Simulation summary

r2SCAN+rVV10 gives In5Bi2Te in I4/mcm, no. 140 a magnetic moment of 0.00 μB/formula unit.
PW91+U gives infinite-layer CaFeO2 in P4/mmm, no. 123 (remark: other calculations of this phase find no net moment) a total spin moment per formula unit of 4.00 μB.
r²SCAN gives La2Y68Th3Mo11O144 in P1, no. 1 a magnetic moment per formula unit of 0.00 μB.
r2SCAN+rVV10 predicts that Ga5Se8 in F-43m, no. 216 has a total spin moment of 0.00 μB/formula unit.
r²SCAN gives BaSr2Br5Cl in P3m1, no. 156 a total magnetic moment of 0.00 μB per formula unit.
GGA-PBE predicts that Mo3Fe2C in P4132 has a total spin moment of 4.03 μB/formula unit.
r2SCAN+rVV10 gives BeZnGaAlSbAsTe2 in R3m, no. 160 a magnetic moment per formula unit of 0.00 μB.
r2SCAN+U gives Sc2V2O7 in Fd-3m, no. 227 a magnetic moment of 2.00 μB per formula unit.